{"formula": "Mg₂PdSi", "sg": "F-43m, No. 216", "xc": "r2SCAN", "total solar absorptance of a smooth, flat surface [%]": 47, "LSPR quality factor −ε′/ε″ (λ = 633 nm)": 0.00, "reflectance (633 nm) [%]": 52, "T_vis (daylight, 10 nm thick film) [%]": 17, "difference in reflectivity between polarization directions at a wavelength of 633 nm [points]": 0, "avg. imaginary dielectric constant from band-to-band transitions (800–2500 nm)": 21.8}